HSE06+SOC gives electrons in Mg3Nb2O8 in Cmce a Seebeck coefficient at 300 K (doping 1e+18 per cm³) of -660 μV/K, a Seebeck coefficient at 300 K (doping 1e+19 per cm³) of -462 μV/K, a Seebeck coefficient at 300 K (doping 1e+20 per cm³) of -266 μV/K and a Seebeck coefficient at 300 K (doping 1e+21 per cm³) of -95 μV/K.